DFT-r2SCAN predicts that RhAuZn4 intermetallic in Immm has a Rh 4d PDOS at E_F (states/eV/Rh atom) of 0.43, an Au 5d PDOS at E_F (states/eV/Au atom) of 0.062 and a Zn 3d PDOS at E_F (states/eV/Zn atom) of 0.004.
DFT-r2SCAN gives AgTa3S6 in P63/mcm an Ag 4d PDOS at E_F (states/eV/Ag atom) of 0.15, a Ta 5d PDOS at E_F (states/eV/Ta atom) of 1.10 and a S 3p PDOS at E_F (states/eV/S atom) of 0.14.
DFT-r2SCAN gives the lanthanum platinum silicide LaPtSi in P213 a La 5d PDOS at E_F (states/eV/La atom) of 0.64, a La 4f PDOS at E_F (states/eV/La atom) of 0.071, a Pt 5d PDOS at E_F (states/eV/Pt atom) of 0.20 and a Si 3p PDOS at E_F (states/eV/Si atom) of 0.32.
DFT-r2SCAN gives La8RhPt5 intermetallic in I-4 a La 5d PDOS at E_F (states/eV/La atom) of 1.24, a La 4f PDOS at E_F (states/eV/La atom) of 0.16, a Rh 4d PDOS at E_F (states/eV/Rh atom) of 0.25 and a Pt 5d PDOS at E_F (states/eV/Pt atom) of 0.17.
r2SCAN+rVV10 predicts that the barium palladium silver antimonide BaPdAgSb2 in I-4m2 has a Ba 5d PDOS at E_F (states/eV/Ba atom) of 0.22, a Pd 4d PDOS at E_F (states/eV/Pd atom) of 0.26, an Ag 4d PDOS at E_F (states/eV/Ag atom) of 0.058, a Sb 5s PDOS at E_F (states/eV/Sb atom) of 0.023 and a Sb 5p PDOS at E_F (states/eV/Sb atom) of 0.35.
DFT-r2SCAN predicts that the calcium gold silicide CaAu3Si2 in C2/m has a Ca 3d PDOS at E_F (states/eV/Ca atom) of 0.28, an Au 5d PDOS at E_F (states/eV/Au atom) of 0.12 and a Si 3p PDOS at E_F (states/eV/Si atom) of 0.50.
DFT-r2SCAN gives the potassium copper selenide KCu2Se2 in I4/mmm a Cu 3d PDOS at E_F (states/eV/Cu atom) of 0.49 and a Se 4p PDOS at E_F (states/eV/Se atom) of 0.75.
DFT-r2SCAN gives Y2NiCu3 intermetallic in Pmm2 an Y 4d PDOS at E_F (states/eV/Y atom) of 0.96, a Ni 3d PDOS at E_F (states/eV/Ni atom) of 0.46 and a Cu 3d PDOS at E_F (states/eV/Cu atom) of 0.088.
DFT-r2SCAN predicts that TiTa5Nb6 intermetallic in Immm has a Ti 3d PDOS at E_F (states/eV/Ti atom) of 1.86, a Ta 5d PDOS at E_F (states/eV/Ta atom) of 1.13 and a Nb 4d PDOS at E_F (states/eV/Nb atom) of 1.25.
DFT-r2SCAN predicts that the zirconium nickel boride ZrNi2B2 in Cmc21 has a Zr 4d PDOS at E_F (states/eV/Zr atom) of 0.68, a Ni 3d PDOS at E_F (states/eV/Ni atom) of 0.72 and a B 2p PDOS at E_F (states/eV/B atom) of 0.32.
DFT-r2SCAN gives the titanium bismuth antimonide TiBiSb in Ima2 a Ti 3d PDOS at E_F (states/eV/Ti atom) of 0.49, a Bi 6s PDOS at E_F (states/eV/Bi atom) of 0.006, a Bi 6p PDOS at E_F (states/eV/Bi atom) of 0.14, a Sb 5s PDOS at E_F (states/eV/Sb atom) of 0.006 and a Sb 5p PDOS at E_F (states/eV/Sb atom) of 0.12.
r2SCAN+rVV10 gives Ba4In6Bi7 intermetallic in Im-3m a Ba 5d PDOS at E_F (states/eV/Ba atom) of 0.19, an In 5s PDOS at E_F (states/eV/In atom) of 0.073, an In 5p PDOS at E_F (states/eV/In atom) of 0.21, a Bi 6s PDOS at E_F (states/eV/Bi atom) of 0.039 and a Bi 6p PDOS at E_F (states/eV/Bi atom) of 0.24.
DFT-r2SCAN predicts that YRh5 intermetallic in P6/mmm has an Y 4d PDOS at E_F (states/eV/Y atom) of 0.32 and a Rh 4d PDOS at E_F (states/eV/Rh atom) of 1.22.
DFT-r2SCAN gives the nickel platinum germanide NiPtGe2 in Pmc21 a Ni 3d PDOS at E_F (states/eV/Ni atom) of 0.35, a Pt 5d PDOS at E_F (states/eV/Pt atom) of 0.19, a Ge 4s PDOS at E_F (states/eV/Ge atom) of 0.064 and a Ge 4p PDOS at E_F (states/eV/Ge atom) of 0.18.
DFT-r2SCAN gives SrAg5Al2 in Immm a Sr 4d PDOS at E_F (states/eV/Sr atom) of 0.65, an Ag 4d PDOS at E_F (states/eV/Ag atom) of 0.060 and an Al 3p PDOS at E_F (states/eV/Al atom) of 0.70.
r2SCAN+rVV10 gives the rubidium cerium protactinium sulfide Rb4CePa3S12 in Im-3m a Ce 5d PDOS at E_F (states/eV/Ce atom) of 0.002, a Ce 4f PDOS at E_F (states/eV/Ce atom) of 0.11, a Pa 6d PDOS at E_F (states/eV/Pa atom) of 0.003, a Pa 5f PDOS at E_F (states/eV/Pa atom) of 0.074 and a S 3p PDOS at E_F (states/eV/S atom) of 0.54.
DFT-r2SCAN gives the zirconium vanadium phosphide Zr2V12P7 in P-6 a Zr 4d PDOS at E_F (states/eV/Zr atom) of 0.47, a V 3d PDOS at E_F (states/eV/V atom) of 0.72 and a P 3p PDOS at E_F (states/eV/P atom) of 0.076.
DFT-r2SCAN predicts that Mg4Pt3 in R-3m has a Pt 5d PDOS at E_F (states/eV/Pt atom) of 0.14.
DFT-r2SCAN predicts that Y3Ni6Al2 intermetallic in Im-3m has an Y 4d PDOS at E_F (states/eV/Y atom) of 0.64, a Ni 3d PDOS at E_F (states/eV/Ni atom) of 0.35 and an Al 3p PDOS at E_F (states/eV/Al atom) of 0.55.
r2SCAN+rVV10 gives the lanthanum gold selenide LaAuSe in P4/nmm a La 5d PDOS at E_F (states/eV/La atom) of 0.28, a La 4f PDOS at E_F (states/eV/La atom) of 0.017, an Au 5d PDOS at E_F (states/eV/Au atom) of 0.082 and a Se 4p PDOS at E_F (states/eV/Se atom) of 0.009.
DFT-r2SCAN gives HfZr4Cu intermetallic in P4/mmm a Hf 5d PDOS at E_F (states/eV/Hf atom) of 1.19, a Zr 4d PDOS at E_F (states/eV/Zr atom) of 1.08 and a Cu 3d PDOS at E_F (states/eV/Cu atom) of 0.11.
r2SCAN+rVV10 gives the lanthanum tin nitride La2SnN in Cccm a La 5d PDOS at E_F (states/eV/La atom) of 0.36, a La 4f PDOS at E_F (states/eV/La atom) of 0.039, a Sn 5s PDOS at E_F (states/eV/Sn atom) of 0.023, a Sn 5p PDOS at E_F (states/eV/Sn atom) of 0.46 and a N 2p PDOS at E_F (states/eV/N atom) of 0.049.
DFT-r2SCAN predicts that Mg6AlBi intermetallic in Amm2 has an Al 3p PDOS at E_F (states/eV/Al atom) of 0.34, a Bi 6s PDOS at E_F (states/eV/Bi atom) of 0.033 and a Bi 6p PDOS at E_F (states/eV/Bi atom) of 0.19.
DFT-r2SCAN predicts that NpFeCoP2 in I-4m2 has a Np 6d PDOS at E_F (states/eV/Np atom) of 0.25, a Np 5f PDOS at E_F (states/eV/Np atom) of 0.43, a Fe 3d PDOS at E_F (states/eV/Fe atom) of 0.41, a Co 3d PDOS at E_F (states/eV/Co atom) of 0.24 and a P 3p PDOS at E_F (states/eV/P atom) of 0.11.
DFT-r2SCAN predicts that Ti3Ni7 intermetallic in P-1 has a Ti 3d PDOS at E_F (states/eV/Ti atom) of 0.89 and a Ni 3d PDOS at E_F (states/eV/Ni atom) of 0.47.
DFT-r2SCAN predicts that V5FeIr4 intermetallic in P4/mmm has a V 3d PDOS at E_F (states/eV/V atom) of 1.19, a Fe 3d PDOS at E_F (states/eV/Fe atom) of 0.61 and an Ir 5d PDOS at E_F (states/eV/Ir atom) of 0.37.
DFT-r2SCAN gives Hf8Pd3Cu intermetallic in P4/mmm a Hf 5d PDOS at E_F (states/eV/Hf atom) of 0.61, a Pd 4d PDOS at E_F (states/eV/Pd atom) of 0.25 and a Cu 3d PDOS at E_F (states/eV/Cu atom) of 0.11.
DFT-r2SCAN gives LaNi4Ga8 in I4/mmm a La 5d PDOS at E_F (states/eV/La atom) of 0.46, a La 4f PDOS at E_F (states/eV/La atom) of 0.083, a Ni 3d PDOS at E_F (states/eV/Ni atom) of 0.53, a Ga 4s PDOS at E_F (states/eV/Ga atom) of 0.050 and a Ga 4p PDOS at E_F (states/eV/Ga atom) of 0.17.
DFT-r2SCAN gives MgPtAu2 in I-4m2 a Pt 5d PDOS at E_F (states/eV/Pt atom) of 0.18 and an Au 5d PDOS at E_F (states/eV/Au atom) of 0.056.
DFT-r2SCAN predicts that Ba2Pt2InSn3 intermetallic in Cm has a Ba 5d PDOS at E_F (states/eV/Ba atom) of 0.34, a Pt 5d PDOS at E_F (states/eV/Pt atom) of 0.21, an In 5s PDOS at E_F (states/eV/In atom) of 0.067, an In 5p PDOS at E_F (states/eV/In atom) of 0.35, a Sn 5s PDOS at E_F (states/eV/Sn atom) of 0.043 and a Sn 5p PDOS at E_F (states/eV/Sn atom) of 0.36.
DFT-r2SCAN gives Au4Zn2In intermetallic in R-3m an Au 5d PDOS at E_F (states/eV/Au atom) of 0.069, a Zn 3d PDOS at E_F (states/eV/Zn atom) of 0.006, an In 5s PDOS at E_F (states/eV/In atom) of 0.13 and an In 5p PDOS at E_F (states/eV/In atom) of 0.37.
r2SCAN+rVV10 gives Tb4Bi3 in I-43d a Tb 5d PDOS at E_F (states/eV/Tb atom) of 0.89, a Bi 6s PDOS at E_F (states/eV/Bi atom) of 0.007 and a Bi 6p PDOS at E_F (states/eV/Bi atom) of 0.079.